{"formula": "lanthanum silver gold silicide La4Ag3AuSi4", "sg": "Imm2", "xc": "PET-OMAD-S (machine-learned potential)", "volume of the unit cell [Å³]": 536.8, "number of formula units Z": 2, "volume per atom [Å³]": 22.37}